First-principles data

Task: estimate the optPBE-vdW result for Zr4CuIn3 (P4/mmm).
Answer: ΔHf -0.26 eV/atom

Q: What does r2SCAN give for monoclinic BaTi2TlO6 (Cm)?
A: The ΔHf is -2.69 eV/atom.

Task: estimate the HSE06 result for trigonal Ga3Al3N4P2 (P3m1) (remark: doubtful: it includes the strain energy of another functional's geometry).
Answer: ΔHf -0.67 eV/atom

Task: estimate the HSE06 result for tetragonal InSn2 (I4/mmm) (remark: doubtful: it relaxed to a cell whose proportions differ from the given one's by over 8%).
Answer: ΔHf 0.10 eV/atom

Q: What does r2SCAN give for Re2PtN (P-6m2)?
A: The ΔHf is 0.13 eV/atom.

Task: estimate the r2SCAN result for a random alloy of MgTi0.625Ge0.375O3 (R-3).
Answer: ΔHf -2.89 eV/atom

Q: What does r2SCAN give for trigonal Zr3O (P-31c)?
A: The ΔHf is -1.53 eV/atom.

Q: What does r2SCAN+rVV10 give for tetragonal Fr2HgCl2F2 (I4/mmm)?
A: The ΔHf is -2.08 eV/atom.

Q: What does PET-MAD (a learned potential that was trained on r2SCAN), at its own relaxed structure and not DFT's give for Ru2TiGe (Fm-3m)?
A: The ΔHf is -0.79 eV/atom.

Task: estimate the LDA result for CoPt2Ni4 (R3m) (remark: doubtful: it includes the strain energy of another functional's geometry).
Answer: ΔHf 0.08 eV/atom

In the lab, Cr2(SO4)3 (R-3) shows a formation enthalpy of -695.7 kcal/mol (298 K).
Q: What does r2SCAN+U give for Cr2(SO4)3 (P21/c)?
A: The ΔHf is -1.79 eV/atom.

Q: What does r2SCAN+rVV10 give for monoclinic C4H2N3O4Rb (P2_1/c)?
A: The ΔHf is -0.75 eV/atom.

Task: estimate the r2SCAN result for orthorhombic SrMgNi (Immm).
Answer: ΔHf 0.01 eV/atom

Task: estimate the PBEsol result for rhombohedral La3BiO6 (R-3).
Answer: ΔHf -2.89 eV/atom

Q: What does HSE06 give for tetragonal HfTiMoPd (P4mm)?
A: The ΔHf is -0.46 eV/atom.

Task: estimate the r2SCAN result for GdRu3B2 (P6/mmm).
Answer: ΔHf -0.48 eV/atom

Task: estimate the optB88-vdW result for monoclinic YSc2In2N5 (Cm) (remark: doubtful: it includes the strain energy of another functional's geometry).
Answer: ΔHf -1.17 eV/atom

Q: What does rev-vdW-DF2 give for trigonal Sb2AgTe4 (P3m1)?
A: The ΔHf is 0.07 eV/atom.

Q: What does r2SCAN+rVV10 give for orthorhombic Na3SrEu2Sb3 (Amm2)?
A: The ΔHf is -0.99 eV/atom.

Task: estimate the r2SCAN result for monoclinic Hf2ZrN (C2).
Answer: ΔHf -1.05 eV/atom

Q: What does PBEsol give for monoclinic Ni3AlAg2Cu9 (Cm)?
A: The ΔHf is 0.02 eV/atom.

Task: estimate the HSE06 result for orthorhombic Ti3Al5 (Pmmm).
Answer: ΔHf -0.46 eV/atom

Q: What does r2SCAN give for monoclinic CdMg2Te3 (Cc)?
A: The ΔHf is -0.89 eV/atom.

Task: estimate the PET-MAD-S 1.6 (machine-learned potential) result for Ba3In2Sn3 (Cmcm).
Answer: ΔHf -0.72 eV/atom